r2SCAN meta-GGA gives La3B2 (P4/mbm) a largest local moment of 0.59 μ_B, a magnetization of 0.00 T and an unsigned degree of spin polarisation at E_F of 0.00 %.
r²SCAN with HSE06 band edges gives interstitial Li (Liᵢ) in orthorhombic Mo₂O₁₁P₂ (Pnma) (optimal growth conditions for forming the defect) (remark: further charges may be stable) a formation energy with the Fermi level at midgap of -0.12 eV.
HSE06 hybrid DFT gives trigonal Sr₁₀O₂₅P₆ (P3) a total magnetic moment per atom of 0.00 μB/atom.
HSE06 hybrid DFT predicts that Hf on Ge's site next to Si on Ge's site in α-quartz GeO2 (P3121) has an E_b (Hf_Ge⁺¹ + Si_Ge⁰ ⇌ (Hf_Ge–Si_Ge)⁺¹, > 0 is attractive) of 0.03 eV and an E_b (Hf_Ge⁰ + Si_Ge⁰ ⇌ (Hf_Ge–Si_Ge)⁰, > 0 is attractive) of 0.08 eV.
r2SCAN meta-GGA predicts that cubic Pu₂AcN₄ (Fd3̄m) has a ΔH_f of -1.39 eV per atom.
r²SCAN+rVV10 with HSE06 band edges gives Fm-3m HfB12(110) on Pm-3m BaZrO3(110) (remark: this method failed a lab check: a barrier's change between two metals on one substrate) a barrier height Φ_Bn of 1.40 eV and a barrier height Φ_Bp of 3.28 eV.
DFT-LDA predicts that BaPbMo2O6 (Fm-3m) has a theoretical band gap of 0.00 eV.
HSE06 hybrid DFT gives Ge on Si's site next to interstitial C in 4H-SiC (P63mc) a (+2/+1) charge transition level above the VBM of 1.07 eV, a (+2/+1) charge transition level below the CBM of 2.07 eV, a (+1/0) charge transition level above the VBM of 1.67 eV, a (+1/0) charge transition level below the CBM of 1.47 eV, a (0/-1) charge transition level above the VBM of 2.39 eV and a (0/-1) charge transition level below the CBM of 0.75 eV.
r²SCAN+rVV10 gives a (105)-oriented surface of tetragonal Pb₂CsCl₅ a surface formation energy of 0.31 J/m².
MACE-MPA-0 (machine-learned potential) gives a neutral missing Sr atom (VSr) in monoclinic PtHfSr₂O₆ (C2/m) (30-atom simulation cell, with respect to the elemental phases) a defect formation enthalpy ΔH_f of 6.72 eV.
r²SCAN+rVV10 gives AcH₂(110) (Fm3̄m) deposited on MgAl₂O₄(110) (Fd3̄m) a shortest interatomic distance across the interface of 1.72 Å and an interface dipole barrier of -0.79 eV.
r2SCAN meta-GGA predicts that a (101)-oriented surface of tetragonal SnHgCuAgS₄ (I4̄) (Hg termination above S) has an electron work function of 5.15 eV.